formula & symmetry & functional & result \\
\hline
RbBa2La18Cu32Au6 & R-3m & r2SCAN & cell volume V (hexagonal axes, Z = 3) 4103 Å³ \\
Ir$_2$Os & I4/mmm & r2SCAN+rVV10 & unit cell volume 84.18 Å³; number of formula units Z 2 \\
Ca$_8$Nb$_7$O$_{32}$P & P1 & r2SCAN & unit cell volume (48 atoms) 664.3 Å³ \\
PbZn$_2$GeO$_6$ & R3 & PBE & conventional cell volume (hexagonal axes) 340.6 Å³; number of atoms in the cell 30 \\
VSrP$_2$O$_8$ & C2/m & HSE12s & cell volume V (24 atoms) 302.6 Å³ \\
Ni2ScMoO6 & P1 & r2SCAN+U & conventional cell volume (Z = 1) 107.5 Å³ \\
W$_3$Nb$_3$Ta$_4$ & Amm2 & HSE06 & unit cell volume (20 atoms) 343.7 Å³ \\
GaNi$_2$Hf & Immm & r2SCAN & cell volume V 109.3 Å³; number of formula units Z 2 \\